Calculated properties

lithium boronitride (space group P4_2/mnm, tetragonal) was studied in r²SCAN, where its m*_DOS (electrons) equals 1.7 m0, its conduction-band effective DOS at 300 K equals 5.8e+19 cm⁻³, its energy distance from the lowest conduction band to the next equals 0.00 eV, its hole mass equals 1.5 m0, its density of states effective mass of holes equals 5.4 m0 and its effective density of states at the valence band edge at 300 K equals 3.1e+20 cm⁻³.

In the lab, unstrained SrZnF4 (I41/a) shows a refractive index of 1.455 (at 589 nm, mean index of uniaxial crystal). scheelite-type SrZnF4 (+0.5% equibiaxial strain in (100)) was studied in HSE06+BSE, where its electron–hole binding energy of the lowest direct excitonic state equals 1.656 eV, its E_opt (first bright exciton) equals 5.913 eV, its absorption edge at α = 10 μm⁻¹ equals 5.775 eV, its R(589 nm) equals 4.225 % and its refractive index n (λ = 589 nm) equals 1.517.

Within DFT-LDA, TiMo2Zr6N3 (space group C2/m, monoclinic) (remark: doubtful: it includes the strain energy of another functional's geometry) is found to have an E_form of -0.99 eV/atom.

AgGa5Se8 (space group C2) was studied in r²SCAN, where its constant-volume specific heat capacity at 298 K equals 0.304 J/(g K).